formula  symmetry  functional  result
CuUBr₆ (copper uranium bromide)  C2  r²SCAN+rVV10 shifted to the HSE06 gap  RI at 589 nm (along c) 2.30; n(589 nm) for E ⊥ bc 2.18; index of refraction along b at a wavelength of 589 nm 2.39
FrCeCdSe₃ (francium cerium cadmium selenide)  Cmcm  r²SCAN+rVV10 shifted to the HSE06 gap  index of refraction for a-polarized light (589 nm) 2.23; index of refraction along b at a wavelength of 589 nm 2.13; RI at 589 nm (along c) 2.23